Computed values

With r²SCAN, we obtain for orthorhombic AsIn4P3 (Amm2) a 1D RMS atomic displacement (P, 0 K) of 4.9 pm, a 1D RMS atomic displacement (P, 300 K) of 9.5 pm, a 1D RMS atomic displacement (As, 0 K) of 4.2 pm, a 1D RMS atomic displacement (As, 300 K) of 9.8 pm, a 1D RMS atomic displacement (In, 0 K) of 4.1 pm and a 1D RMS atomic displacement (In, 300 K) of 10.3 pm.